DFT results

Formula  Space group  Theory  Isochoric heat capacity C_V at T = 50 K [J/(mol K)]  Isochoric heat capacity C_V at T = 100 K [J/(mol K)]  Isochoric heat capacity C_V at T = 200 K [J/(mol K)]  Isochoric heat capacity C_V at T = 298 K [J/(mol K)]  Isochoric heat capacity C_V at T = 600 K [J/(mol K)]  Isochoric heat capacity C_V at T = 1000 K [J/(mol K)]  experiment
C2H8Br3CuNO  P-1  r2SCAN+rVV10  75  125  165  192  259  312  -
defect wurtzite C2HN3  -  r²SCAN  0.6  4.2  24.0  48.0  98.4  124.2  -
perovskite-type copper(II) tantalate (CuTa2O6)  Pmmm  r²SCAN  26.1  70.2  135.9  171.0  207.9  217.8  -
Cr2Te2BrCl  Pmm2  r2SCAN+rVV10  51.0  100.8  133.2  141.6  147.6  148.8  -
filled skutterudite CeFe4P12  Im-3  r²SCAN  26  116  279  347  403  416  -
WFe2 Laves phase  -  r²SCAN  15.0  39.6  61.5  68.1  73.2  74.1  -
Cs2Mo3O9(SeO3)  P63  r²SCAN  88  171  281  340  410  434  -
Al2GeTe  I-42d  r2SCAN+rVV10  28.0  54.4  81.2  90.4  97.2  98.8  -
LaCuSe2  P21/c  r2SCAN+rVV10  44.0  75.2  92.4  96.4  98.8  99.6  -
Sr2LaMoO6 (strontium lanthanum molybdenum oxide)  P21/c  r2SCAN+U  46  107  177  209  237  245  -
lanarkite (monobasic lead sulfate) (Pb2O(SO4))  -  r²SCAN  59.2  90.4  124.8  147.2  179.2  191.2  heat capacity = 150.16 J/(mol K) (298 K)
C4H4CuN4O6  Pmna  r2SCAN+rVV10  63  118  175  224  334  399  -
Ca3Ga2P4 (calcium gallium phosphide)  C2/c  r²SCAN  47.7  120.6  184.5  204.3  219.6  222.3  -
Ca2MgN2 (calcium magnesium nitride)  P21/c  r²SCAN  11.0  39.5  83.0  102.0  118.5  122.5  -
fcc niobium dihydride (NbH2)  -  r²SCAN  6.6  16.5  23.1  28.5  49.8  63.3  -
Ba2Pt  R-3m  r2SCAN+rVV10  53.1  68.1  73.2  74.1  74.7  74.7  -